Simulation summary

| formula | space group | system | theory | remark | result | lab value |
|---|---|---|---|---|---|---|
| tetragonal S3 Se1 Sr4 | P4/mmm | hole carriers | r²SCAN + spin-orbit coupling | - | peak thermoelectric power factor per relaxation time at 600 K for a thermopower magnitude of 100 μV/K or more 15 ×10¹⁰ W/(m K² s) | - |
| gray As | R-3m | - | r²SCAN, Reuss's bound, as under hydrostatic pressure | it relaxed far from the starting structure | bulk modulus K 7 GPa | bulk modulus 59 GPa |
| cubic Fr1 O6 Os2 | Fd-3m | - | DFT (r2SCAN) | - | mean atomic volume 14.7 A^3/atom | - |
| hexagonal Ga1 K6 Na3 Sb4 | P6_3/mmc | H_i, in the growth that favours it most | r²SCAN+rVV10 with HSE06 band edges | - | formation energy (EF = Eg/2) 1.30 eV | - |
| orthorhombic S3 Sn1 Ti1 | Pnma | - | r²SCAN + spin-orbit coupling | The undoped crystal's own electrons and holes change the coefficient by 10 μV/K or more up to 10¹⁹ per cm³ at 600 K and up to 10²⁰ at 900 K, and the second set's often at heavier doping and lower temperature too. Those values hang on the gap, and on giving electrons and holes the same relaxation time. r2SCAN usually makes a gap too narrow. HSE06 gives these bands a gap of 0.82 eV | relaxation-time-normalized electrical conductivity of the undoped crystal at 300 K 0.0021 ×10¹⁸ per Ω m s; relaxation-time-normalized electrical conductivity of the undoped crystal at 600 K 0.22 ×10¹⁸ per Ω m s; relaxation-time-normalized electrical conductivity of the undoped crystal at 900 K 1.2 ×10¹⁸ per Ω m s | - |
| tetragonal In2 Pd9 Sb1 | P4/mmm | Zn_In, 1 in 8 | DFT (r2SCAN) | - | ΔE_sub 0.79 eV | - |
| hexagonal MoSe2(0001) with a rhombohedral CsICl2(0001) overlayer | - | - | r²SCAN+rVV10 | - | interfacial work of separation 0.17 J m-2; smallest cross-interface atomic separation 3.27 Å; dipole potential step across the interface 0.13 eV | - |
| cubic Ge1 Hf1 O3 | Pm-3m | at 6 GPa | hybrid DFT (HSE06) | - | calculated E_gap 2.68 eV | - |
| orthorhombic B1 C1 U1 | Cmcm | - | DFT (r2SCAN) | - | modulus of rigidity (G) 142 GPa; Young's modulus 340 GPa; transverse contraction ratio 0.20; crystal density 11.9 g cm⁻³; B 187 GPa; universal elastic anisotropy index 0.23 | - |
| monoclinic Be5 Hg1 I12 | C2 | - | Slack's formula on r²SCAN's elastic constants | - | κ_lat at 300 K from Slack's equation 0.3 W/m-K | - |
| trigonal O8 P2 Rb2 Zr1 | P-3 | - | DFT (r2SCAN) | - | hole eff. mass (ab plane) 11 m0; c-axis hole mass mh,c 27 m0 | - |
| rhombohedral Au1 F3 | R-3c | - | DFT (r2SCAN) | - | energy above the convex hull 115 meV/atom; crystal binding energy relative to isolated atoms 2.55 eV/atom; crystal density 6.13 g cm⁻³; formation energy with SOC -1.069 eV/atom | Au1 F3 (P6122): density 6.75 g/cm³ (293 K), formation enthalpy -368 kJ/mol (298.15 K) |
| tetragonal Cu1 Ge2 Mn1 Sr1 (001) | I-4m2 | terminated by Ge over MnCu | DFT (r2SCAN) | - | work function φ 4.87 eV | - |
| tetragonal Cs2 K1 O4 Re1 | I-4 | - | DFT (r2SCAN) | - | energy above the convex hull 8 meV/atom; crystal binding energy relative to isolated atoms 4.46 eV/atom; crystal density 5.19 g cm⁻³; formation energy with SOC -1.810 eV/atom | - |
| tetragonal K2 Mg1 Sn1 Te4 | I-42m | - | r²SCAN+rVV10 shifted to the HSE06 gap | - | calculated absorption onset relative to the band gap 0.77 eV; optical absorption edge at 10 μm⁻¹ (direct transitions only) 2.61 eV; optical absorption coefficient for vertical transitions at a wavelength of 589 nm 0.094 per μm; ideal solar cell efficiency for a 0.5 μm thick absorber with direct absorption only 10.7 % | - |
| Ag2HgSiS4 | I-42m | interstitial H | hybrid DFT (HSE06) | - | charge-state transition level (+1/0) referenced to the VBM 1.51 eV; charge-state transition level (+1/0) under the CBM 0.02 eV | - |
| monoclinic Cu1 Pr1 S2 | P2_1/c | - | DFT (r2SCAN) | - | rms atomic displacement of praseodymium per Cartesian direction at 0 K 0.035 Å; rms atomic displacement of copper per Cartesian direction at 0 K 0.054 Å; rms atomic displacement of sulfur per Cartesian direction at 0 K 0.050 Å | - |
| SrPdGa3 | Cmcm | (110) surface, ending in Ga over 2 Ga | DFT (r2SCAN) | - | surface formation energy 0.94 J m-2 | - |
| monoclinic Se3 Si1 Sn1 | P2_1/c | Al_Si, in the growth that favours it most | r²SCAN+rVV10 with HSE06 band edges | further charges may be stable | formation energy in the +1 charge state with the Fermi level at the valence band maximum 1.01 eV; formation energy in the 0 charge state with the Fermi level at the valence band maximum 0.59 eV; formation energy in the -1 charge state with the Fermi level at the valence band maximum 0.84 eV | - |
| triclinic Ba1 La1 O9 Si3 Tl1 | P-1 | - | DFT (r2SCAN) | - | static dielectric constant κ 12.5 | - |
| tetragonal In2 Rh2 Sn1 | P4/mbm | - | DFT (r2SCAN) | - | R at λ = 450 nm 46 %; R at λ = 550 nm 51 %; R at λ = 633 nm 55 %; R at λ = 650 nm 55 % | - |
| trigonal Ca2 Ga6 Mg1 | P-3m1 | - | DFT (r2SCAN) | - | intraband plasma frequency 4.81 eV; root mean square (RMS) electron velocity on the Fermi surface 7.19 ×10⁵ m/s; resistivity–mean free path product (ρλ) 16.2 ×10⁻¹⁶ Ω m²; smallest intraband plasma frequency 3.66 eV; largest intraband plasma frequency 5.29 eV; electrical resistivity times electron mean free path (ρ·λ) for transport along the best axis 13.9 ×10⁻¹⁶ Ω m² | - |
| bodieite (Bi2(SO4)(TeO3)2) | - | H_i, in the growth that favours it most | r²SCAN with HSE06 band edges | - | formation energy in the +1 charge state with the Fermi level at the valence band maximum -2.08 eV; formation energy in the 0 charge state with the Fermi level at the valence band maximum 1.60 eV; formation energy in the -1 charge state with the Fermi level at the valence band maximum 4.56 eV | - |
| SrAl12O19 | P63mc | - | DFT (r2SCAN) | - | largest squared electromechanical coupling factor for thickness-shear vibration 1.8 %; maximum e31,f of a clamped film 0.41 C m⁻²; largest piezoelectric energy harvesting (PEH) figure of merit 1.8 GPa | - |
| trigonal Cu1 Nb2 S4 | P3m1 | - | r²SCAN+rVV10 | - | R at λ = 450 nm 39 %; R at λ = 550 nm 36 %; R at λ = 633 nm 37 %; R at λ = 650 nm 36 % | - |
| rhombohedral Ag3 Ba4 Si20 (10-10) | R3c | - | DFT (r2SCAN) | - | surface formation energy 0.89 J m-2 | - |
| LiAl2BiO6 | R3 | - | MACE-MPA-0+D3(BJ) (machine-learned potential) | - | formation energy -2.29 eV/atom | - |
| rhombohedral Ca4 Ir1 O6 | R-3c | - | DFT (r2SCAN) | - | mean Bader atomic volume of calcium 11.7 Å^3; mean Bader atomic volume of iridium 11.6 Å^3; mean Bader atomic volume of oxygen 13.6 Å^3 | - |
| Mn3RuS6 | R-3 | - | DFT (r2SCAN) | - | ρλ product along the least favorable axis 41.9 ×10⁻¹⁶ Ω m²; charge-current spin polarization Pj 100 % | - |
| tetragonal Co2 Mn1 N1 Zn1 | P4/mmm | - | DFT (r2SCAN) | - | mean atomic volume 10.9 A^3/atom | - |
| monoclinic Ga1 La2 N3 | C2/c | - | r²SCAN+rVV10 | - | energy separation to the next conduction band at the CBM 0.10 eV; minimum VB1–VB2 splitting over states near the VBM 0.05 eV; smallest principal effective mass of holes 0.56 m0; highest hole effective mass in any crystal direction 3.00 m0; energy separation between the VBM and the opposite-spin valence band edge 0.00 eV; separation ΔE between the top valence band and the next lower band at the hole band edge 0.13 eV | - |
| orthorhombic Ir2 Pt1 Zn4 | Cmmm | - | r²SCAN+SOC | - | D(E) averaged from about 0.2 eV below to about 0.2 eV above EF 0.401 states/eV per atom | - |